Computed values

C15 PrOs₂ by DFT-r2SCAN => imaginary part of the interband dielectric function at 0.5 eV 80, imaginary part of the interband dielectric function at 0.75 eV 51, imaginary part of the interband dielectric function at 1 eV 49, imaginary part of the interband dielectric function at 1.25 eV 46, imaginary part of the interband dielectric function at 1.5 eV 54, imaginary part of the interband dielectric function at 2 eV 33
Ti4MoRu3 [P4/mmm] by DFT-r2SCAN => imaginary part of the interband dielectric function at 3 eV 27, imaginary part of the interband dielectric function at 5 eV 13
Mg₃PdPt₂ [No. 123] by DFT-r2SCAN => imaginary part of the interband dielectric function at 3 eV 9.2, imaginary part of the interband dielectric function at 5 eV 4.6
LaNiRhSnP [No. 129] by DFT-r2SCAN => imaginary part of the interband dielectric function at 0.5 eV 25, imaginary part of the interband dielectric function at 0.75 eV 21, imaginary part of the interband dielectric function at 1 eV 24, imaginary part of the interband dielectric function at 1.25 eV 25, imaginary part of the interband dielectric function at 1.5 eV 23, imaginary part of the interband dielectric function at 2 eV 19